We ran r²SCAN+D3(BJ) on C10H8As3O6V (space group C2) and found that its unit-cell volume (56 atoms) is 722.2 Å³ and its volume per atom is 12.90 Å³.

When Ag2Zn3SiAs4 (space group Pmma) is calculated with r²SCAN+rVV10, the unit-cell volume (40 atoms) is 804.8 Å³.

We ran GGA-PBEsol on C5 Ta2 W3 (space group #187) and found that its unit-cell volume (Z = 1) is 106.6 Å³ and its volume per atom is 10.66 Å³.

We ran HSE on Pb4 S1 Se3 (space group #65) and found that its unit-cell volume is 458.1 Å³, its number of formula units Z is 2 and its volume per atom is 28.63 Å³.

When S2 Se2 Y3 (space group #12) is calculated with r²SCAN, the unit-cell volume (Z = 2) is 358.1 Å³.

When Au1 Rb1 (space group #225) is calculated with HSE, the unit-cell volume is 364.4 Å³ and the number of formula units Z is 4.

When Cs1 Lu1 Se3 Zn1 (space group #63) is calculated with HSE, the unit-cell volume (Z = 4) is 722.2 Å³.

When fluorite-type PtSn₂ is calculated with GGA-PBEsol, the unit-cell volume (Z = 4) is 267.6 Å³.